With r²SCAN, we obtain for Ge1 Rh4 Ti1 Zn2 (space group P4/mmm) (+1% biaxial strain in the (001) plane) a calculated band gap of 0.00 eV.
With r²SCAN, we obtain for Mg2Pd3Sn (space group Cmmm) a shear modulus of 36.8 GPa, a Young's modulus of 99.7 GPa, a Poisson ratio of 0.36, a density of 8.17 g/cm³, a hydrostatic bulk modulus of 115 GPa and a universal anisotropy index of 2.6.
With r²SCAN with HSE06 band edges, we obtain for Si<sub>B</sub> in Al1 B1 Cu2 Se4 (space group I-4) (in the growth that favours it most) a formation energy with Fermi level at valence band top (charge +1) of 0.10 eV, a formation energy with Fermi level at valence band top (charge 0) of 2.16 eV, a formation energy with Fermi level at valence band top (charge -1) of 3.57 eV, a formation energy with Fermi level at valence band top (charge -2) of 6.65 eV and a formation energy with Fermi level at valence band top (charge -3) of 9.13 eV.
With r²SCAN, we obtain for Ti2PdPt (space group Cmmm) a plasma frequency of 4.77 eV, a rms Fermi velocity of 4.37 ×10⁵ m/s, a resistivity times mean free path of 9.91 ×10⁻¹⁶ Ω m², a lowest plasma frequency of 4.43 eV, a highest plasma frequency of 5.33 eV and a resistivity times mean free path along best axis of 8.34 ×10⁻¹⁶ Ω m².
Calculations on C7 Sc1 Y12 (space group R-3) with r²SCAN yield a plasma frequency of 1.25 eV, a rms Fermi velocity of 1.81 ×10⁵ m/s, a resistivity times mean free path of 61.0 ×10⁻¹⁶ Ω m², a lowest plasma frequency of 1.16 eV, a highest plasma frequency of 1.40 eV and a resistivity times mean free path along best axis of 50.1 ×10⁻¹⁶ Ω m².
Calculations on AlB2-type YB2 (space group P6/mmm) with r²SCAN yield a permittivity at 633 nm (ε1) of 4.5 and a permittivity at 633 nm (ε2) of 8.3.
With r²SCAN, we obtain for beta-magnesium sulfate a mean on site force constant (Mg) of 150 N/m, a mean on site force constant (S) of 1294 N/m and a mean on site force constant (O) of 390 N/m.
Calculations on Ba8 N1 S3 Se3 (space group R-3m) with r²SCAN+rVV10 yield a magnetisation of 0.021 T and a spin polarisation at Fermi level of 59 %.
With r²SCAN+rVV10, we obtain for cubic BaMoO<sub>3</sub>(100)/tetragonal SrO<sub>2</sub>(001) a shortest distance across of 1.69 Å and an interface dipole of -1.84 eV.
Calculations on delafossite palladium cobaltate with revPBE yield a bulk modulus of 187 GPa. Measurements on it find a bulk modulus of 224 GPa (delafossite, 3rd-order Birch-Murnaghan fit, high-pressure XRD).
Calculations on AcGeMoO6 (space group P312) with r²SCAN+U yield a field gradient Vzz (Mo) of -16.0 ×10²¹ V/m², a field gradient's asymmetry (Mo) of 0.04, a quadrupole coupling size (Mo) of 8.49 MHz, a highest NQR line (Mo) of 2.55 MHz, a field gradient Vzz (O) of 3.72 ×10²¹ V/m² and a field gradient's asymmetry (O) of 0.87.
Calculations on Ba2 Ca1 O6 Re1 (space group Fm-3m) with r²SCAN yield a unscreened plasma energy of free electrons of 1.64 eV, a lowest plasmon of 0.95 eV, a width of clear window above plasmon of 2.34 eV, a sunlight absorbed by an opaque piece of 81 %, a daylight through a 10 nm film of 96 % and a mean interband ε2 from 800 to 2500 nm of 0.17.
Calculations on the (110) B1 Br1 C3 Cs1 F9 surface (space group P2<sub>1</sub>3) (terminated by F (out of CF) over a half-occupied layer of F, a half-occupied layer of F, a half-occupied layer of F, F, C (out of CF) and C, from the bulk band edges) with r²SCAN yield a surface electron affinity of 1.26 eV.
With HSE06 with spin-orbit coupling where it matters, at 300 K, we obtain for Li1 O2 Sb1 (space group C2/c) a density-of-states mass of the holes in HSE06 of 5.91 mₑ.
With r²SCAN+rVV10, we obtain for Ac1 Br1 F1 I1 (space group R3m) a volume of 31.2 Å³/atom.
Calculations on B1 Ca1 Co2 P1 (space group I4mm) with r²SCAN yield a calculated band gap of 0.00 eV.